Simulation summary

compound, symmetry, method, spin polarization of the current [%]
monoclinic Co3AlO6, #12, r²SCAN+U, -100